First-principles data

According to r²SCAN+rVV10 shifted to the HSE06 gap, C10H22Cl4N2Pt [P21/c] has a refractive index at long wavelengths of 1.74, an electronic permittivity of 3.01, a refractive index at 589 nm of 1.76, a birefringence at long wavelengths of 0.075, a birefringence at 589 nm of 0.083 and a Abbe number of 43.
At the r²SCAN shifted to the HSE06 gap level, PbSn(PO4)2 [P2_1/c, monoclinic] shows a refractive index at long wavelengths of 1.78, an electronic permittivity of 3.16, a refractive index at 589 nm of 1.80, a birefringence at long wavelengths of 0.018, a birefringence at 589 nm of 0.019 and a Abbe number of 47.
At the r²SCAN+rVV10 shifted to the HSE06 gap level, CsSnI2Br perovskite [P4/mmm, tetragonal] shows a refractive index at long wavelengths of 2.83, an electronic permittivity of 8.03, a refractive index at 589 nm of 2.75, a birefringence at long wavelengths of 0.506, a birefringence at 589 nm of 0.052 and an onset of direct absorption at 1 per μm of 0.54 eV.
According to r²SCAN shifted to the HSE06 gap, ZnB9N [R-3m, rhombohedral] has a refractive index at long wavelengths of 2.82, an electronic permittivity of 7.97, a refractive index at 589 nm of 3.10, a birefringence at long wavelengths of 0.077, a birefringence at 589 nm of 0.266 and an onset of direct absorption at 1 per μm of 2.13 eV.